First-principles data

TaNi5 in F-43m by PET-MAD-S 1.6 (machine-learned potential) => unit cell volume (24 atoms) 277.2 Å³, volume per atom 11.55 Å³
Fe10CoPd in C2/m by EAM (force field) => unit cell volume 284.7 Å³, number of formula units Z 2
La4Ga2O in I4/mmm by DFT (r2SCAN) => unit cell volume (Z = 2) 389.4 Å³
YScAl2O6 in P-3m1 by MACE-MPA-0+D3(BJ) (machine-learned potential) => unit cell volume 111.0 Å³, number of formula units Z 1
Na2Ti2As2O in I4/mmm by DFT (LDA) => unit cell volume 236.6 Å³, number of atoms in the cell 14, volume per atom 16.90 Å³
Ga2AlAs3 in I-4m2 by GFN1-xTB (tight binding) => unit cell volume 278.6 Å³, number of formula units Z 2
SrZnGaAl2 in Imm2 by DFT (r2SCAN) => unit cell volume (Z = 2) 208.9 Å³
beta-gallium sesquioxide by DFT (r2SCAN) => unit cell volume 211.9 Å³, number of formula units Z 4, volume per atom 10.59 Å³
TbAg8Al4 in I4/mmm by DFT (r2SCAN) => unit cell volume (Z = 2) 456.3 Å³, volume per atom 17.55 Å³
In3PAsSb in Imm2 by DFT (r2SCAN) => unit cell volume 355.7 Å³, number of atoms in the cell 12
rock-salt ThGe by DFT (r2SCAN) => unit cell volume 226.1 Å³, number of atoms in the cell 8
LiCuTe in P63mc by r2SCAN+rVV10 => unit cell volume (Z = 2) 111.6 Å³